Calculated properties

crystal  space group  system  functional  remark  result  measured
ZrV2S4Se2  P-3m1  -2.25% biaxial strain in the (0001) plane  PBEsol+DMFT  -  electronic heat capacity coefficient γ 39.546 mJ/(mol K²)  -
monoclinic Ge2Mg2Rh  C2/m  -  r²SCAN  -  energy above hull 36 meV/atom; cohesive energy 3.76 eV/atom; states at Fermi level 0.26 per eV per atom; unenhanced Sommerfeld coefficient 3.10 mJ/(mol K²); density 5.55 g/cm³  -
TaTiWMo  F-43m  -  PET-OMAD-S (machine-learned potential)  -  lowest optical phonon at the zone centre (negative if imaginary) 129.8 cm⁻¹; mean linear thermal expansion coefficient at 300 K 7.133 10⁻⁶/K; mean Grüneisen parameter at 300 K 1.702; heat capacity at constant pressure at 300 K 95.56 J/(mol K); entropy at 298.15 K 136.96 J/(mol K)  -
monoclinic CuRhSb6  C2/m  -  r²SCAN+rVV10  -  energy above hull 76 meV/atom; cohesive energy 3.48 eV/atom; states at Fermi level 0.41 per eV per atom; unenhanced Sommerfeld coefficient 7.68 mJ/(mol K²); density 7.33 g/cm³; formation energy with spin-orbit coupling -0.139 eV/atom  -
orthorhombic BaLaPd2  Pmmn  -  r²SCAN, harmonic  -  ratio of the lowest phonon gap's upper edge to its lower (1 if there is no gap) by r2SCAN 1; zero-point energy by r2SCAN 14.5 meV per atom; vibrational entropy at 298 K by r2SCAN 204.0 J/(mol K)  -
monoclinic F6Li3U  C2/m  -  harmonic phonons (r²SCAN+U, with PBEsol+U's Born charges)  -  vibrational entropy at 298 K by r2SCAN+U 220 J/(mol K); harmonic heat capacity at 298 K by r2SCAN+U 208 J/(mol K); lowest phonon among the waves that double the cell (negative if imaginary) by r2SCAN+U 24 cm⁻¹; ratio of the lowest phonon gap's upper edge to its lower (1 if there is no gap) by r2SCAN+U 1; highest phonon at Γ without the LO shift by r2SCAN+U 623 cm⁻¹; most imaginary phonon (negative, or 0 if there is none) by r2SCAN+U 0 cm⁻¹  -
tetragonal Au4CaSc  P4/mmm  -  r²SCAN  -  energy above hull 68 meV/atom; cohesive energy 4.05 eV/atom; states at Fermi level 0.45 per eV per atom; unenhanced Sommerfeld coefficient 6.36 mJ/(mol K²); density 12.27 g/cm³; formation energy with spin-orbit coupling -0.751 eV/atom  -
L12 InPt3  -  -  r²SCAN  -  isochoric heat capacity (50 K) 46.8 J/(mol K); isochoric heat capacity (100 K) 79.2 J/(mol K); isochoric heat capacity (200 K) 94.0 J/(mol K); isochoric heat capacity (298 K) 97.2 J/(mol K); isochoric heat capacity (600 K) 99.2 J/(mol K); isochoric heat capacity (1000 K) 99.6 J/(mol K)  -
hexagonal AcCuSn  P6_3/mmc  -  r²SCAN  -  energy above hull 0.0 meV/atom; cohesive energy 4.19 eV/atom; states at Fermi level 0.18 per eV per atom; unenhanced Sommerfeld coefficient 1.32 mJ/(mol K²); density 8.27 g/cm³; formation energy with spin-orbit coupling -0.632 eV/atom  -
monoclinic BiSb3Se6  P2_1/m  -  r²SCAN+rVV10, harmonic, at constant volume  -  harmonic heat capacity at 298 K by r2SCAN 242 J/(mol K)  -
tetragonal Co4Ga5Mn  P4/mmm  -  r²SCAN  -  energy above hull 33 meV/atom; cohesive energy 3.81 eV/atom; states at Fermi level 0.36 per eV per atom; unenhanced Sommerfeld coefficient 8.4 mJ/(mol K²); density 8.79 g/cm³  -
La2CoCuC  P4/mmm  -  r²SCAN  -  energy above hull 30 meV/atom; cohesive energy 4.99 eV/atom; states at Fermi level 0.44 per eV per atom; unenhanced Sommerfeld coefficient 5.20 mJ/(mol K²); density 6.68 g/cm³  -
δ′-NbN  P63/mmc  -  PBEsol+DMFT  -  electronic heat capacity coefficient γ 1.050 mJ/(mol K²)  NbN (phase not stated): Sommerfeld coefficient 2.6 mJ/(mol K²) (low-temperature specific heat)
orthorhombic ordered Ta0.5Nb0.5W  Pmmm  -1.5% biaxial strain in the (001) plane  PBEsol+DMFT  -  electronic heat capacity coefficient γ 3.142 mJ/(mol K²)  -
monoclinic Al3IrSc6  P2_1/m  -  r²SCAN  -  energy above hull 47 meV/atom; cohesive energy 4.74 eV/atom; states at Fermi level 0.59 per eV per atom; unenhanced Sommerfeld coefficient 13.9 mJ/(mol K²); density 4.56 g/cm³; formation energy with spin-orbit coupling -0.529 eV/atom  -
hexagonal AgMg2  P-62m  -  r²SCAN  -  energy above hull 19 meV/atom; cohesive energy 2.24 eV/atom; states at Fermi level 0.32 per eV per atom; unenhanced Sommerfeld coefficient 2.25 mJ/(mol K²); density 4.44 g/cm³  -
Y2CuGa2Ge  P-6m2  -  r²SCAN  -  energy above hull 24 meV/atom; cohesive energy 4.36 eV/atom; states at Fermi level 0.49 per eV per atom; unenhanced Sommerfeld coefficient 6.90 mJ/(mol K²); density 6.23 g/cm³  -
monoclinic CuS3Ti  P2_1/m  -  PBEsol+DMFT  -  electronic heat capacity coefficient γ 3.895 mJ/(mol K²)  -
tetragonal AlMn5Nb4  P4/mmm  (1 1 0) face, 4.3 Å film  PBEsol+DMFT  -  electronic heat capacity coefficient γ 117.0 mJ/(mol K²)  -
cubic BiPtSc  F-43m  -  GGA-PBEsol  -  mean linear thermal expansion coefficient at 300 K 9.414 10⁻⁶/K; mean Grüneisen parameter at 300 K 1.755; heat capacity at constant pressure at 300 K 72.75 J/(mol K); entropy at 298.15 K 114.81 J/(mol K)  -
Y3Co7Ga2  R-3m  -  r²SCAN  -  energy above hull 84 meV/atom; cohesive energy 4.48 eV/atom; states at Fermi level 0.60 per eV per atom; unenhanced Sommerfeld coefficient 17.0 mJ/(mol K²); density 7.48 g/cm³  -
orthorhombic Co5Hf6Ni  Immm  -  r²SCAN  -  energy above hull 34 meV/atom; cohesive energy 5.93 eV/atom; states at Fermi level 0.52 per eV per atom; unenhanced Sommerfeld coefficient 14.8 mJ/(mol K²); density 12.4 g/cm³; formation energy with spin-orbit coupling -0.403 eV/atom  -
Cu3Sn:Sb (5 Sb_Sn per 10 Sn sites)  -  -  r²SCAN  -  volume change on forming from the elements -10.7 %; heat of formation 0.0466 eV/atom; energy above competing phases 0.060 eV/atom  -
tetragonal Ir4Mn5  I4/mmm  at 6 GPa  PBEsol+DMFT  not the ground state  electronic heat capacity coefficient γ 65.223 mJ/(mol K²)  -
tetragonal Al2FeHf2Ir2Ni  P-4m2  -  PBEsol+DMFT  -  electronic heat capacity coefficient γ 14.064 mJ/(mol K²)  -
SrScGa4  P6/mmm  -  r²SCAN  -  energy above hull 27 meV/atom; cohesive energy 3.45 eV/atom; states at Fermi level 0.28 per eV per atom; unenhanced Sommerfeld coefficient 3.96 mJ/(mol K²); density 5.21 g/cm³  -
a-Si0.69B0.31O0.828N0.678  -  -  r²SCAN+rVV10  a learned potential made the glass  vibrational entropy at 300 K 1.37 k_B per atom; zero-point energy 116 meV/atom  -
Ru2CoNiAl4  P4mm  -  PBEsol+DMFT  -  electronic heat capacity coefficient γ 10.704 mJ/(mol K²)  -
orthorhombic BaCo2In3  Cmcm  -  r²SCAN  -  energy above hull 233 meV/atom; cohesive energy 3.26 eV/atom; states at Fermi level 0.57 per eV per atom; unenhanced Sommerfeld coefficient 8.04 mJ/(mol K²); density 7.28 g/cm³  -
amorphous 66.7SiO2·19.3K2O·14P2O5  -  -  r²SCAN+rVV10  a learned potential made the glass  vibrational entropy at 300 K 2.20 k_B per atom; zero-point energy 93.6 meV/atom  -
tetragonal AlGaMgTe4  I-4  -  r²SCAN+rVV10  -  vibrational entropy (50 K) 48.3 J/(mol K); vibrational entropy (100 K) 112.7 J/(mol K); vibrational entropy (200 K) 207.9 J/(mol K); vibrational entropy (298 K) 271.6 J/(mol K); vibrational entropy (600 K) 389.9 J/(mol K); vibrational entropy (1000 K) 478.1 J/(mol K)  -
FeMoNiPt  -  thin (100)-oriented layer, about 7 Å thick, with Ru for the outermost Fe  PBEsol+DMFT  -  electronic heat capacity coefficient γ 23.020 mJ/(mol K²)  -